cubic LaAuSn (F-43m)
functional: r²SCAN+rVV10
shear modulus: 32 GPa
Young's modulus: 84 GPa

tetragonal Ta2CuSnAs4 (I-42m), NM calculation
functional: r2SCAN meta-GGA
shear modulus: 11 GPa
Young's modulus: 30 GPa

trigonal Fe5Co4Si3 (P3m1)
functional: r2SCAN meta-GGA
shear modulus: 122.9 GPa
Young's modulus: 316 GPa

rhombohedral CsPdF6 (R-3)
functional: r²SCAN+rVV10
shear modulus: 6 GPa
Young's modulus: 17 GPa

monoclinic Zr3Ni2Be4 (C2/m)
functional: r2SCAN meta-GGA
shear modulus: 56 GPa
Young's modulus: 148 GPa

beta-ReO2, NM calculation
functional: r2SCAN meta-GGA
shear modulus: 168 GPa
Young's modulus: 426 GPa

rhombohedral MnUF6 (R-3)
functional: r²SCAN+rVV10
shear modulus: 14 GPa
Young's modulus: 35 GPa

monoclinic AgHgAsTe3 (Cc)
functional: r²SCAN+rVV10
shear modulus: 15 GPa
Young's modulus: 38 GPa

tetragonal Rb2CaSnPo4 (I-42m)
functional: r²SCAN+rVV10
shear modulus: 8.7 GPa
Young's modulus: 22.3 GPa

GaO (P63/mmc)
functional: r²SCAN+rVV10
shear modulus: 51 GPa
Young's modulus: 129 GPa

L12 ScAl3
functional: DFT (PBE)
shear modulus: 70 GPa
Young's modulus: 165 GPa
measured: shear modulus = 68 GPa (L1_2, 298 K), Young's modulus = 166 GPa (L1_2, 298 K)

tetragonal NaIrP (P4/nmm)
functional: r2SCAN meta-GGA
shear modulus: 45 GPa
Young's modulus: 112 GPa

ScCo3BeB (P6/mmm), no spin
functional: r2SCAN meta-GGA
shear modulus: 92 GPa
Young's modulus: 238 GPa

Li2Ti2WOF14 (I41/a)
functional: r²SCAN+rVV10
shear modulus: 21 GPa
Young's modulus: 52 GPa

cubic CaEr2O4 (Fd-3m)
functional: r2SCAN meta-GGA
shear modulus: 51 GPa
Young's modulus: 136 GPa

orthorhombic TaNiGe (Pnma)
functional: r2SCAN meta-GGA
shear modulus: 82.9 GPa
Young's modulus: 221 GPa

tetragonal Lu2IrIn8 (P4/mmm), NM calculation
functional: r2SCAN meta-GGA
shear modulus: 29 GPa
Young's modulus: 78 GPa

NiAs-type VS (P63/mmc)
functional: DFT (PBE)
shear modulus: 122.6 GPa
Young's modulus: 295 GPa

tetragonal HfTi2O6 (P4_2/mnm)
functional: r²SCAN+rVV10
shear modulus: 112 GPa
Young's modulus: 287 GPa

orthorhombic KSrSb (Pnma)
functional: r²SCAN+rVV10
shear modulus: 11.1 GPa
Young's modulus: 28.5 GPa

orthorhombic La2CoNiZn2 (Pmc2_1)
functional: DFT (PBE)
shear modulus: 19.1 GPa
Young's modulus: 52 GPa

tetragonal Rb3HgBr5 (I4/mcm)
functional: r²SCAN+rVV10
shear modulus: 7 GPa
Young's modulus: 19 GPa

orthorhombic ScCr2B4 (Immm)
functional: r2SCAN meta-GGA
shear modulus: 192 GPa
Young's modulus: 419 GPa

Ba2Sc2O5 (Pbam)
functional: r2SCAN meta-GGA
shear modulus: 54 GPa
Young's modulus: 138 GPa

trigonal Ni2In3 (P-3m1)
functional: DFT (PBE)
shear modulus: 47 GPa
Young's modulus: 120 GPa

orthorhombic TbRuGe (Pnma)
functional: DFT (PBE)
shear modulus: 46.7 GPa
Young's modulus: 124 GPa

monoclinic TbHo2BiO3 (C2/m)
functional: r2SCAN meta-GGA
shear modulus: 50 GPa
Young's modulus: 130 GPa

ThCl2F2 (C2/m)
functional: r²SCAN+rVV10
shear modulus: 15.5 GPa
Young's modulus: 39.8 GPa

tetragonal LiSi (I4_1/a)
functional: r2SCAN meta-GGA
shear modulus: 41 GPa
Young's modulus: 98 GPa

tetragonal PdUO4 (I4/mmm)
functional: r²SCAN+rVV10
shear modulus: 64 GPa
Young's modulus: 169 GPa

tetragonal NbTcN (P4/nmm), NM calculation
functional: r2SCAN meta-GGA
shear modulus: 166 GPa
Young's modulus: 424 GPa

BeO (Pnnm)
functional: r2SCAN meta-GGA
shear modulus: 159 GPa
Young's modulus: 384 GPa
measured: BeO (P63mc): shear modulus = 161.8 GPa (polycrystal, 298 K), Young's modulus = 350 GPa (ceramic, 99.5% BeO)